Simulation summary

Within r²SCAN, the (111) facet of cubic Al20UV2 in Fd-3m, cubic (terminated by 6 Al, with 3 Al beneath) is found to have a workfunction of 4.27 eV. Within GGA-PBEsol, the (10-10) facet of hexagonal Ge3Ir2Ti3 in P-62m, hexagonal (slab thickness = 12.2 Å) is found to have a workfunction of 4.63 eV. Within r²SCAN, the (101) surface of Ru2Al4Si in Pnma is found to have a workfunction of 4.38 eV. Within r²SCAN, the (11-3) facet of monoclinic Ni2Pd7Sb in C2/m, monoclinic is found to have a workfunction of 4.80 eV. Within r²SCAN, the (10-11) facet of Chevrel-phase Mo6S8Y (terminated by half a layer of Y, with S beneath) is found to have a workfunction of 4.80 eV. The (100) facet of monoclinic Ge3Ni4Si in Pm, monoclinic (Ge-terminated, with 2 Ni beneath) was studied in r²SCAN, where its workfunction equals 4.82 eV. The (11-20) facet of hexagonal Ca2Ni12P7 in P-6, hexagonal (terminated by P (out of NiP), with 2 Ni beneath) was studied in r²SCAN, where its workfunction equals 4.91 eV. A (110)-cut slab of Cu3RuY4 (around 7 angstroms thick, outermost copper swapped out for nickel) was studied in HSE, where its workfunction equals 3.32 eV.